Computed values

Within r2SCAN, orthorhombic CuCoTiS4 (Imma, No. 74) is found to have a volume of the unit cell of 462.8 Å³ and a number of formula units Z of 4.
Within PBEsol, tetragonal MnFeNi4Ga2 (P4/mmm, No. 123) is found to have a volume of the unit cell (Z = 1) of 91.67 Å³.
BaAuSi3 (I4mm) was studied in r2SCAN, where its volume of the unit cell equals 206.4 Å³ and its number of formula units Z equals 2.
Within OFR2, tetragonal HfTiSn (I4mm, No. 107) is found to have a volume of the unit cell (6 atoms) of 117.7 Å³.
Within HSE06, orthorhombic Hf2ZrMoN2 (Amm2, No. 38) is found to have a volume of the unit cell of 174.2 Å³ and a number of formula units Z of 2.
Within r2SCAN, Ta2CuCS2 (P3m1) is found to have a volume of the unit cell of 87.48 Å³, a number of atoms in the cell of 6 and a volume per atom of 14.58 Å³.
orthorhombic Sc4GaN5 (Immm, No. 71) was studied in PBEsol, where its volume of the unit cell equals 216.8 Å³ and its number of formula units Z equals 2.
Within PBEsol, orthorhombic WMn (Cmmm, No. 65) is found to have a volume of the unit cell of 53.76 Å³ and a number of atoms in the cell of 4.